First-principles data

Cl6Cs2NaY (Fm-3m, #225) by r2SCAN+rVV10 => average phonon frequency of the Cs atoms 47 cm-1, average phonon frequency of the Na atoms 180 cm-1, average phonon frequency of the Y atoms 163 cm-1, average phonon frequency of the Cl atoms 138 cm-1
B1 PoZn by PBEsol => formation energy 0.01 eV atom⁻¹
AlCu2GaSe4 (I-4, #82) by HSE06 => unit cell dimension a 5.644 Å, length of lattice vector c 11.07 Å, mass per unit volume 5.080 g/cm3, mean NN distance 2.417 Å, average distance from Se to its 4 nearest neighbors 2.429 Å
Sc2PtAg (P4/mmm) by HISS => average Fermi velocity 7.862 10⁵ m/s
Ba3Ga2Zn (Cmmm, #65) by r2SCAN => R(450 nm) 65 %, R(550 nm) 66 %, R(633 nm) 67 %, R(650 nm) 66 %
SrLa8Co4 (I4/m) by r2SCAN => incompressibility 29 GPa
C4Hf2Ti3 (C2/m, #12) by r2SCAN => magnetic moment 0.00 μB per atom
GeRb2Se4Zn (I-42m, #121), S-for-Se substitution, 1 in every 16 substituted by PBEsol => computed maximum gap around the Fermi energy 1.623 eV, computed highest occupied to lowest unoccupied eigenvalue gap 1.623 eV
Fe3InMg2 (R-3m, #166) by PET-OMat-S (machine-learned potential) => formation energy 0.13 eV atom⁻¹
AlBBaF2O3 (P-62c, #190), Al/B site exchange, charge: 0 by r2SCAN => energy cost of swapping two nearby atoms 2.34 eV
AcBaSbTe (R3m, #160) by r2SCAN+rVV10 => V_zz at the Sb nucleus 2.40 ×10²¹ V/m², η of the EFG at Sb 0.00, size of the Sb NMR quadrupolar coupling C_Q 31.5 MHz, highest nuclear quadrupole resonance frequency of antimony 9.46 MHz, V_zz at the Te nucleus -2.19 ×10²¹ V/m², η of the EFG at Te 0.00
RhY3 (Pnma, #62), copper dissolved at low concentration by r2SCAN (remark: it replaces Rh; with a chemical potential of -2.08 eV for the replaced atom) => E_sol relative to the pure solute element -0.42 eV
Hf6Sn2C (Fm-3m) by r2SCAN => elastic tensor component C11 177 GPa, elastic tensor component C12 116 GPa, elastic tensor component C44 85.5 GPa
Pd14PtZn (Amm2, #38) by r2SCAN => DOS(E_F) 1.19 per eV per atom
N4ScZr5 (C2/m, #12), (100) surface plane, outermost layer Zr2N, subsurface ScZrN2 by r2SCAN => WF 3.30 eV
YCo2RhSi2 (Imma), (011) surface, ending in Y over 2 Co and, on the other side, ending in Si over Si and Co2Rh2 by r2SCAN => averaged surface energy E_surf 2.44 J/m², mean surface stress (f_xx + f_yy)/2 (tension positive) 1.6 N/m
Bi7O18Ta3 (P1, #1) by r2SCAN+rVV10 => maximum M_2 (longitudinal acoustic mode) 30.23 10⁻¹⁵ s³/kg, Brillouin figure (n⁷p²/ρv)_max 386.8 10⁻⁹ m² s/kg, pressure derivative of the average refractive index (dn/dP) 12.28 10⁻³ per GPa, maximum stress-optic coefficient 11 per TPa
Ca7In3O2 (Cmmm, #65) by r2SCAN => average volume per atom 23.6 Å^3/atom
Cs2InTe2Tl (Pm, #6), (1+1) SL by r2SCAN => computed energy gap 1.54 eV
Pt3Sb4Sn2 (Pm, #6), (20-1) surface plane by PBEsol => γ_surf 0.95 J/m²
ScSiY (P4/nmm, #129) by MACE-MPA-0 (machine-learned potential) => lowest ω_opt(Γ) (< 0 if imaginary) 101.9 cm-1
BeTe2Zn (I-42d, #122), (110) surface plane, outermost layer Te, subsurface ZnBe by r2SCAN+rVV10 => γ_surf 0.50 J/m²
B2CCeRh2 (I4/mmm, #139) by r2SCAN => Re ε_r at 633 nm wavelength -0.09, ε_2 at 633 nm 24
Au4Bi2SbSn (I4/mmm, #139) by r2SCAN+rVV10 => incompressibility 89 GPa